Hg2Zn3S2Se3 in R3m by Stillinger-Weber (force field) → unit cell volume (hexagonal axes) 710.1 Å³, number of formula units Z 3
RbPt2Zn3 in Cmcm by r²SCAN → cell volume 497.0 Å³, number of atoms in the cell 24
vulcanite CuTe by PBE+D3 → volume of the unit cell (4 atoms) 85.24 Å³
TiTaCu2 in P-6m2, No. 187 by SevenNet-0 (machine-learned potential) → conventional cell volume 61.12 Å³, number of formula units Z 1, volume per atom 15.28 Å³
Y3PS2 in C2/m, No. 12 by r²SCAN → cell volume (24 atoms) 522.1 Å³, volume per atom 21.75 Å³
Ti2Nb2O9 in Pmmn, No. 59 by r²SCAN → unit cell volume 370.2 Å³, number of formula units Z 2
ZrS2 in P21/c, No. 14 by PET-OMAD-S (machine-learned potential) → cell volume V 237.7 Å³, number of formula units Z 4, volume per atom 19.81 Å³
stannite Ag2CdSnSe4 by PBEsol → volume of the conventional unit cell 435.0 Å³, number of formula units Z 2, volume per atom 27.19 Å³
CsAg3Se2 in P-3m1 by PET-MAD-S 1.6 (machine-learned potential) (remark: doubtful: it relaxed to a cell whose proportions differ from the given one's by over 8%) → unit-cell volume 196.9 Å³, number of formula units Z 1, volume per atom 32.82 Å³
NaFeO2 in Cmc21, No. 36 by r2SCAN+U → conventional cell volume (Z = 4) 203.8 Å³
W3V in Cmmm by HSE06 → volume of the unit cell 121.2 Å³, number of atoms in the cell 8
cementite (Fe3C) by r²SCAN → volume of the conventional unit cell (16 atoms) 153.9 Å³, volume per atom 9.620 Å³